## N2H7I (Pbcn)
r2SCAN+rVV10 results
quadrupole coupling size (I): 76.2 MHz
highest NQR line (I): 22.9 MHz

## Rb2NaAcCl6 (P2_1/c)
r2SCAN+rVV10 results
quadrupole coupling size (Na): 0.377 MHz
highest NQR line (Na): 0.209 MHz
field gradient Vzz (Ac): -2.44 ×10²¹ V/m²
field gradient's asymmetry (Ac): 0.57

## C10H9ClCuN2O5 (C2/m)
r2SCAN+rVV10 results
quadrupole coupling size (Cu): 29.2 MHz
highest NQR line (Cu): 14.6 MHz
field gradient Vzz (Cl): 0.34 ×10²¹ V/m²
field gradient's asymmetry (Cl): 0.63
quadrupole coupling size (Cl): 0.677 MHz
highest NQR line (Cl): 0.360 MHz

## BaCaGe2 (Pnma)
r²SCAN results
quadrupole coupling size (Ca): 1.66 MHz
highest NQR line (Ca): 0.340 MHz

## Y3ZrZn2 (P4/mmm)
r²SCAN results
quadrupole coupling size (Zn): 2.78 MHz
highest NQR line (Zn): 0.835 MHz

## ScZnGe2 (I4/mmm)
r²SCAN results
quadrupole coupling size (Zn): 0.313 MHz
highest NQR line (Zn): 0.094 MHz

## KCuPuTe3 (Cmcm)
r2SCAN+rVV10 results
quadrupole coupling size (Cu): 0.586 MHz
highest NQR line (Cu): 0.293 MHz

## BiMg2O2(PO4) (Cmcm)
r²SCAN results
quadrupole coupling size (Mg): 6.39 MHz
highest NQR line (Mg): 1.85 MHz
field gradient Vzz (P): -1.05 ×10²¹ V/m²
field gradient's asymmetry (P): 0.25

## InAsSe3 (Cmc2_1)
r2SCAN+rVV10 results
quadrupole coupling size (As): 38.4 MHz
highest NQR line (As): 20.2 MHz

## NbNiPd (Cmcm)
r²SCAN results
quadrupole coupling size (Ni): 5.92 MHz
highest NQR line (Ni): 3.01 MHz
field gradient Vzz (Pd): -5.09 ×10²¹ V/m²
field gradient's asymmetry (Pd): 0.30
quadrupole coupling size (Pd): 81.3 MHz
highest NQR line (Pd): 24.0 MHz

## MgVP4O12 (C2/c)
r2SCAN+U results
quadrupole coupling size (V): 2.87 MHz
highest NQR line (V): 0.585 MHz

## Ti6Co2Ni (Fmmm)
r²SCAN results
quadrupole coupling size (Ni): 1.49 MHz
highest NQR line (Ni): 0.792 MHz